Computed values

At the mTASK level, In2S3 (R-3c) (+1% biaxial strain in the (10-10) plane) shows a theoretical energy gap of 1.78 eV. In the lab, unstrained In2S3 (I41/amd) shows a band gap of 1.96 eV.
At the r2SCAN level, Ti₄ZnAlO₂ (P6̄m2) shows a theoretical energy gap of 0.00 eV.
At the HSE06 level, Na₃Pa₂PuTe₆ (C2/m) shows a theoretical energy gap of 0.00 eV.
According to HSE06, RbKAlF₅ (Pmmm) has a theoretical energy gap of 8.48 eV.
According to HISS, Ni₂SeO (Fmmm) (remark: doubtful) has a theoretical energy gap of 1.98 eV.
At the HSE06 level, Rb₃SrCd₂Br₉ (P3̄m1) shows a theoretical energy gap of 3.42 eV.
According to HSE06, Ga₅AlP₃N₃ (P3m1) has a theoretical energy gap of 0.00 eV.
According to DD-r2SCANH, silicon (C2/m) (+2.4% biaxial strain in the (010) plane) has a theoretical energy gap of 1.14 eV. When unstrained Si (α) is measured, the band gap is 1.1 eV.
At the HSE06 level, Pd₃Ni₇(100) (C2/m) (12.7 Å film) shows a theoretical energy gap of 0.00 eV.
At the HSE06 level, AgCu3V4O12 (Im-3) shows a theoretical energy gap of 0.92 eV.
At the r2SCAN level, Cs2HgSn3S8 (P212121) shows a theoretical energy gap of 2.16 eV. When it is measured, the band gap is 2.72 eV (orthorhombic).
At the HSE06 level, Fr2LiBiBr6 (Fm-3m) shows a theoretical energy gap of 3.68 eV.
According to HISS, Ca₅As₄P₄(010) (C2/m) (12.1 Å film) has a theoretical energy gap of 2.25 eV.
At the PBEsol level, La₂BiTe (Cmme) (+1.5% biaxial strain in the (001) plane, other dimensions held) shows a theoretical energy gap of 0.00 eV.
According to HSE06, Np(IO₃)₄ (P4₂/n) has a theoretical energy gap of 3.71 eV.
According to HSE06, RuCu (I4₁/amd) has a theoretical energy gap of 0.00 eV.